Simulation summary

[GGA-PBEsol] FeCoO₂ in P3m1, No. 156: unit cell volume = 111.6 Å³, number of formula units Z = 3, volume per atom = 9.297 Å³
[vdW-DF-cx] Zr2PdNiZn2In2 in P-4m2: unit cell volume (8 atoms) = 135.6 Å³
[PET-OMat-S (machine-learned potential)] NiCuIn4 in P4/mmm: unit-cell volume (Z = 1) = 124.7 Å³
[vdW-DF2] PbSeO3 in P21/m: volume of the conventional unit cell (Z = 2) = 179.5 Å³, volume per atom = 17.95 Å³
[HSE06+D3] SrBi2O4 in R-3m: unit-cell volume (hexagonal axes) = 391.9 Å³, number of atoms in the cell = 21
[r²SCAN] TiPt₂Zn₂ in C2/m, No. 12: volume of the unit cell (Z = 2) = 146.5 Å³
[r²SCAN] ZnHfS₂O in Cc, No. 9: unit cell volume (20 atoms) = 348.4 Å³
[SCAN+rVV10] TaRhCu₄ in F4̄3m, No. 216: unit cell volume (Z = 4) = 294.6 Å³